{"formula": "GaRhGe", "sg": "F-43m", "xc": "r2SCAN", "interband ε2 (0.5 eV)": 36, "interband ε2 (0.75 eV)": 25, "interband ε2 (1 eV)": 16, "interband ε2 (1.25 eV)": 11, "interband ε2 (1.5 eV)": 10, "interband ε2 (2 eV)": 8.1}
{"formula": "Tl2Pt3", "sg": "P63/mmc", "xc": "r2SCAN", "interband ε2 (3 eV)": 13, "interband ε2 (5 eV)": 7.6}
{"formula": "GaCuAu2", "sg": "Amm2", "xc": "r2SCAN", "interband ε2 (0.5 eV)": 50, "interband ε2 (0.75 eV)": 38, "interband ε2 (1 eV)": 25, "interband ε2 (1.25 eV)": 25, "interband ε2 (1.5 eV)": 30, "interband ε2 (2 eV)": 16}
{"formula": "ZrTiPd", "sg": "I4mm", "xc": "r2SCAN", "interband ε2 (0.5 eV)": 35, "interband ε2 (0.75 eV)": 45, "interband ε2 (1 eV)": 47, "interband ε2 (1.25 eV)": 33, "interband ε2 (1.5 eV)": 37, "interband ε2 (2 eV)": 31}
{"formula": "CuZr3Sc3Te2", "sg": "P-62m", "xc": "r2SCAN", "interband ε2 (0.5 eV)": 22, "interband ε2 (0.75 eV)": 17, "interband ε2 (1 eV)": 25, "interband ε2 (1.25 eV)": 28, "interband ε2 (1.5 eV)": 31, "interband ε2 (2 eV)": 22}
{"formula": "Al3Ni2Zr", "sg": "P6/mmm", "xc": "r2SCAN", "interband ε2 (3 eV)": 13, "interband ε2 (5 eV)": 9.1}
{"formula": "RhRuY4", "sg": "I41/amd", "xc": "r2SCAN", "interband ε2 (0.5 eV)": 20, "interband ε2 (0.75 eV)": 30, "interband ε2 (1 eV)": 40, "interband ε2 (1.25 eV)": 40, "interband ε2 (1.5 eV)": 20, "interband ε2 (2 eV)": 11}
{"formula": "Al5Fe2Ti", "sg": "I4/mmm", "xc": "r2SCAN", "interband ε2 (3 eV)": 15, "interband ε2 (5 eV)": 12}
{"formula": "Ni4Pt5", "sg": "I4/mmm", "xc": "r2SCAN", "interband ε2 (3 eV)": 12, "interband ε2 (5 eV)": 5.2}
{"formula": "Pd14NbZr", "sg": "P4/mmm", "xc": "r2SCAN", "interband ε2 (3 eV)": 18, "interband ε2 (5 eV)": 6.2}
{"formula": "BaGa3", "sg": "P63/mmc", "xc": "r2SCAN", "interband ε2 (3 eV)": 13, "interband ε2 (5 eV)": 7.4}
{"formula": "AuV2TaN", "sg": "P4/mmm", "xc": "r2SCAN", "interband ε2 (0.5 eV)": 23, "interband ε2 (0.75 eV)": 24, "interband ε2 (1 eV)": 24, "interband ε2 (1.25 eV)": 24, "interband ε2 (1.5 eV)": 26, "interband ε2 (2 eV)": 23}